First-principles data

## ordered Ca₂SiSe₃.₅S₀.₅ (Pm), +0.8% biaxial strain in the (100) plane
PBEsol0 results
calculated min. direct gap: 4.005 eV